Compound & Symmetry & Method & Result \\
\hline
CsNaHfSe3 & Cmcm & r2SCAN+rVV10 & unit cell volume 762.7 Å³; number of formula units Z 4; volume per atom 31.78 Å³ \\
As1 Cd1 Sb1 Sn1 & R3m & PET-OMat-S (machine-learned potential) & unit cell volume (hexagonal axes) 395.5 Å³; number of atoms in the cell 12 \\
PbSbO2I & P21/m & DFT-r2SCAN & volume of the conventional unit cell 247.4 Å³; number of formula units Z 2; volume per atom 24.74 Å³ \\
Al1 V3 & Cmcm & DFT-r2SCAN & unit cell volume (16 atoms) 219.1 Å³ \\
Al2 O5 Si1 & Pnnm & rigid-ion Morse (force field) & conventional cell volume 336.9 Å³; number of formula units Z 4 \\
Pt2Ga3Al & Pn-3m & r2SCAN+rVV10 & cell volume V 206.0 Å³; number of atoms in the cell 12 \\
As1 Sc2 & P-62m & DFT (LDA) & cell volume V (Z = 3) 168.8 Å³ \\
Cd2 Mg1 Se1 Te2 & P3m1 & DFT-PBEsol & volume of the unit cell (6 atoms) 189.4 Å³ \\